DFT results

formula & symmetry & system & theory & remark & result \\
\hline
Hf2SnSe6 & P-31m & - & r2SCAN+rVV10 & - & energy of formation -1.1 eV per atom \\
amorphous Si$_{0.75}$Al$_{0.25}$O$_{x}$N$_{y}$ (N/(N+O) = 0.73) & - & - & r2SCAN+rVV10 & a learned potential made the glass; this method failed its lab check; its conductivities tend to be low & Allen-Feldman thermal conductivity (600 K) 1.67 W/(m K) \\
SrRh2(SeO3)4 & P2/m & electrons & HSE06 + SOC & - & highest power factor over relaxation time (300 K) 19 ×10¹⁰ W/(m K² s); highest power factor over relaxation time (600 K) 37 ×10¹⁰ W/(m K² s); highest power factor over relaxation time (900 K) 44 ×10¹⁰ W/(m K² s) \\
Al$_{3}$Ti$_{5}$C & No. 193 & - & DFT (r2SCAN) & - & volume 15 Å³ per atom \\
Ti$_{2}$NbO$_{6}$ & No. 136 & - & PBEsol+DMFT & - & largest lasting moment of a d shell in the paramagnet 0.202 μB; largest instantaneous moment of a d shell 1.398 μB; mass enhancement of the quasiparticles 1.266 \\
CuTa2F12 & P-1 & - & hybrid DFT (HSE06) & - & computed band gap 5.0 eV \\
Au$_{2}$BaTe$_{2}$S$_{6}$ & No. 2 & - & hybrid DFT (HSE06) & - & computed band gap 2.6 eV \\
Sr2MgWO6 & Fm-3m & holes & HSE06 + SOC & - & Seebeck coefficient at 300 K (doping 1e+18 per cm³) 722 μV/K; Seebeck coefficient at 300 K (doping 1e+19 per cm³) 524 μV/K; Seebeck coefficient at 300 K (doping 1e+20 per cm³) 328 μV/K; Seebeck coefficient at 300 K (doping 1e+21 per cm³) 151 μV/K \\
amorphous Si68Ca32 oxide & - & - & r2SCAN+rVV10 & a learned potential made the glass & electronic dielectric constant 2.49; static dielectric constant 6.57 \\
Cu$_{3}$LaSr & No. 63 & - & DFT (r2SCAN) & - & electrons per atom (filled shells, La 5d) 2.4; band centre from the Fermi level (filled shells, La 5d) -2.27 eV; electrons per atom (filled shells, La 4f) 0.2; band centre from the Fermi level (filled shells, La 4f) -1.96 eV; electrons per atom (filled shells, Cu 3d) 9.8; band centre from the Fermi level (filled shells, Cu 3d) -3.13 eV \\
MnKBr$_{2}$F & No. 123 & - & r2SCAN+U+rVV10 & - & computed band gap 4.2 eV \\
YSbTe4 & Pm & - & optB86b-vdW & - & volume 32 Å³ per atom \\
SnRb$_{8}$O$_{6}$ & No. 185 & - & r2SCAN+rVV10 & - & energy above hull 24 meV/atom; cohesive energy 3.24 eV/atom; density 4.19 g/cm³; formation energy with spin-orbit coupling -1.430 eV/atom \\
distrontium rhodate (Sr$_{2}$RhO$_{4}$) & No. 142 & (101) surface plane, terminated by O over SrO and Rh & DFT (r2SCAN) & - & surface energy 1.1 J/m² \\
AlGa$_{2}$Ni$_{4}$Lu & No. 166 & +1% biaxial strain in the (10-10) plane, other dimensions held & SG4 & - & computed band gap 0.0 eV \\
CrInZnSe$_{4}$ & No. 74 & at 600 K & DFT (r2SCAN) & - & lattice thermal conductivity (a) 2.5 W/(m K); lattice thermal conductivity (b) 2.1 W/(m K); lattice thermal conductivity (c) 2.3 W/(m K) \\